{"formula": "As2 La1 Pd7(100) surface", "sg": "I4/mmm, no. 139", "case": "slab thickness = 6.2 Å", "xc": "MACE-MPA-0 (machine-learned potential)", "surface formation energy [J m-2]": 1.00}
{"formula": "Al1 F5 Sn1", "sg": "Immm, no. 71", "xc": "r2SCAN", "E_form [eV/atom]": -3.15}
{"formula": "Bi1 Pd8 Pt2", "sg": "C2/m, no. 12", "xc": "r2SCAN", "mean net atomic charge of Pd from Bader analysis [e]": -0.05, "mean net atomic charge of Pt from Bader analysis [e]": -0.19, "mean net atomic charge of Bi from Bader analysis [e]": 0.75}
{"formula": "C12H14FeN4O6", "sg": "P-1, no. 2", "xc": "HSE06", "calculated smallest direct gap [eV]": 1.78}
{"formula": "EuGe2-type calcium disilicide", "sg": "P-3m1, no. 164", "xc": "r2SCAN", "plasma frequency [eV]": 2.98, "vF,rms [×10⁵ m/s]": 6.78, "ρ·λ [×10⁻¹⁶ Ω m²]": 38.9, "minimum unscreened plasma frequency [eV]": 2.42, "max. plasma freq. [eV]": 3.23, "product of resistivity and electron mean free path along the most favourable axis [×10⁻¹⁶ Ω m²]": 33.0}
{"formula": "orthorhombic potassium aluminate", "case": "(001) biaxial strain, ε = -1.6%", "xc": "r2SCAN", "frequency of the lowest Γ-point optical mode (negative values denote imaginary frequencies) [1/cm]": 37.75, "⟨ε∞⟩": 2.603, "mean long-wavelength refractive index": 1.613, "measured": "unstrained KAlO2 (Pbca): refractive index 1.603 (at 589 nm)"}
{"formula": "Na8P8O24·6H2O", "sg": "P-1, no. 2", "xc": "HSE06", "calculated electronic band gap [eV]": 6.77}
{"formula": "TiO (titanium monoxide)", "sg": "Pmm2, no. 25", "xc": "r2SCAN+U", "largest sphere-integrated spin magnetic moment [μ_B]": 0.60}
{"formula": "Tl2PuTe3", "sg": "C2/m", "xc": "r2SCAN+rVV10", "tellurium 5s occupation number per atom": 1.6, "barycentre of the filled part of the Te 5s band referenced to the Fermi energy [eV]": -10.42, "tellurium 5p occupation number per atom": 4.2, "barycentre of the filled part of the Te 5p band referenced to the Fermi energy [eV]": -1.84}
{"formula": "C7H7NO5", "sg": "P2_1/c, no. 14", "xc": "r2SCAN+rVV10", "energy separation between the two highest valence bands [eV]": 0.00}
{"formula": "orthorhombic Co2Si (001) on cubic LaRu2 (111)", "xc": "r2SCAN+rVV10", "separation work [J m-2]": 2.99, "shortest interatomic distance across the interface [Å]": 2.41, "contact potential [eV]": 1.94}
{"formula": "Ge1 Mg2 P4 Sn1", "sg": "I-4, no. 82", "case": "phosphorus-site vacancy, at the chemical potential limit most favorable to the defect", "xc": "r2SCAN with HSE06 band edges", "formation energy for EF in the middle of the band gap [eV]": 2.02}
{"formula": "As4 Ge1 Y5", "sg": "I4/m, no. 87", "xc": "r2SCAN", "ρλ product along the least favorable axis [×10⁻¹⁶ Ω m²]": 37.9}
{"formula": "Fe1 O6 Sb1 Zr1", "sg": "P312, no. 149", "xc": "r2SCAN+U", "Fe-site Vzz [×10²¹ V/m²]": 1.93, "asymmetry parameter of the electric field gradient at Fe": 0.00, "Zr-site Vzz [×10²¹ V/m²]": -1.39, "asymmetry parameter of the electric field gradient at Zr": 0.00, "Zr quadrupolar coupling constant CQ (absolute value) [MHz]": 5.91, "position of the highest-frequency peak in the zirconium NQR spectrum [MHz]": 1.77}
{"formula": "Zr3S2Se4", "sg": "R3", "xc": "LDA", "calculated electronic band gap [eV]": 0.42}
{"formula": "Bi5 Ni1 Rh4", "sg": "C2/c, no. 15", "xc": "r2SCAN+rVV10", "E_form [eV/atom]": -0.16}
{"formula": "Cs3Sb2I9 (cesium antimony iodide)", "sg": "P-3m1, no. 164", "xc": "r2SCAN+rVV10", "ratio of bulk to shear moduli (K/G)": 1.93, "longitudinal wave speed cL [km s⁻¹]": 2.27, "transverse speed of sound [km s⁻¹]": 1.26, "Debye sound velocity vD [km s⁻¹]": 1.40, "Debye temperature [K]": 117, "minimum phonon thermal conductivity [W/(m·K)]": 0.21}
{"formula": "Cr4 Hf1 Ti1", "sg": "Pmma, no. 51", "xc": "HSE06", "calculated electronic band gap [eV]": 0.00}
{"formula": "Br1 S1 V1", "sg": "P2_1/m, no. 11", "xc": "r2SCAN+rVV10 shifted to the HSE06 gap", "589 nm index of refraction with vibration direction nearly normal to (001)": 2.42, "nb(589 nm)": 3.18, "n (λ = 589 nm, E at 3° to a)": 3.85}
{"formula": "tetragonal LiOH (001) on rhombohedral BaSiF6 (10-10)", "xc": "r2SCAN+rVV10", "separation work [J m-2]": 0.251, "shortest interatomic distance across the interface [Å]": 2.02, "interface dipole [eV]": -1.38}
{"formula": "Br4 Ga1 In1 K2", "sg": "P2/m, no. 10", "xc": "r2SCAN+rVV10", "E_form [eV/atom]": -1.26}
{"formula": "ZrGeO4 (zirconium germanate)", "sg": "Cmmm, no. 65", "case": "ε_biax = +3% in the (001) plane, all other strains zero", "xc": "PBEsol", "remark": "doubtful", "⟨ε∞⟩": 5.110, "mean long-wavelength refractive index": 2.260}
{"formula": "Ba1 Zn5", "sg": "P6/mmm, no. 191", "xc": "r2SCAN", "density of states at the Fermi level [per eV per atom]": 0.42}
{"formula": "Ag2 Hg1 Se3 Sn1 Te1", "sg": "Cm, no. 8", "xc": "r2SCAN+rVV10", "DOS at the Fermi level (SOC included) [per eV per atom]": 0.003}
{"formula": "Pd5AlSn", "sg": "P4/mmm", "xc": "r2SCAN", "ρλ product along the least favorable axis [×10⁻¹⁶ Ω m²]": 17.3}
{"formula": "C8H8OS2", "sg": "P-1", "xc": "HISS", "remark": "doubtful: the cell may not be fully relaxed", "calculated direct band gap [eV]": 3.062}
{"formula": "SbF3 (antimony trifluoride)", "sg": "Ama2, no. 40", "xc": "r2SCAN+D4", "E_form [eV/atom]": -2.50, "measured": "formation enthalpy -915.5 kJ/mol, or -2.372 eV/atom (orthorhombic, 298 K)"}
{"formula": "Pa1 Rb1 S3", "sg": "Pm-3m, no. 221", "case": "zirconium-for-protactinium substitution", "xc": "HSE06", "remark": "further charges may be stable", "(+/-) transition level above the valence band [eV]": 0.28, "(+/-) transition level below the conduction band [eV]": 1.85}
{"formula": "Mg(NH3)2Cl2 (magnesium chloride diammoniate)", "sg": "Imma, no. 74", "xc": "r2SCAN+rVV10", "Mg-site Vzz [×10²¹ V/m²]": -3.20, "asymmetry parameter of the electric field gradient at Mg": 0.08, "Mg quadrupolar coupling constant CQ (absolute value) [MHz]": 15.4, "position of the highest-frequency peak in the magnesium NQR spectrum [MHz]": 4.61, "N-site Vzz [×10²¹ V/m²]": -6.39, "asymmetry parameter of the electric field gradient at N": 0.01}
{"formula": "C7H9AgF4O4S2", "sg": "P-1, no. 2", "xc": "r2SCAN+rVV10 shifted to the HSE06 gap", "long-wavelength refractive index": 1.68, "electronic contribution to the dielectric constant": 2.83, "index of refraction n for 589 nm light": 1.71, "optical anisotropy Δn in the long-wavelength limit": 0.115, "optical birefringence at 589 nm": 0.122, "Abbe number Vd": 39}
{"formula": "Au1 Cu1 Mg3 Pt1 Y3", "sg": "P-6, no. 174", "xc": "r2SCAN", "bandwidth of hyperbolic dispersion [eV]": 0.00, "absorptive part ε2 of the interband dielectric function averaged from 800 to 2500 nm": 38}
{"formula": "La4As3S", "sg": "Cmmm", "xc": "r2SCAN+rVV10", "lanthanum 5d density of states at the Fermi energy per eV per lanthanum atom": 0.38, "lanthanum 4f density of states at the Fermi energy per eV per lanthanum atom": 0.055, "arsenic 4s density of states at the Fermi energy per eV per arsenic atom": 0.001, "arsenic 4p density of states at the Fermi energy per eV per arsenic atom": 0.064, "sulfur 3p density of states at the Fermi energy per eV per sulfur atom": 0.035}